Calculated properties

tetragonal Ba4SnS5 (I4/mmm) by HSE06 hybrid DFT → total spin moment per formula unit 0.00 μB
rhombohedral RaPbBr4 (R-3m) by r2SCAN meta-GGA → total spin moment per formula unit 0.00 μB
tetragonal NaAu2P (P4/nmm) by HSEsol → total magnetic moment per formula unit 0.00 μB
tetragonal Fe3Co7 (P4/mmm) by r2SCAN meta-GGA → total spin moment 21.67 μB per formula unit